First-principles data

Crystal, Space group, Method, Remark, Magnetic moment per formula unit [μB]
TaLu3O7, "P-1, #2", r2SCANh, -, 0.00
FeVSb, "P63/mmc, #194", LDA, doubtful, 0.00
CdSnSeBr2, Cmcm, r²SCAN, -, 0.00
MnLa2CaO6, "R-3, #148", r2SCAN+rVV10, other calculations of this phase find no net moment, 3.0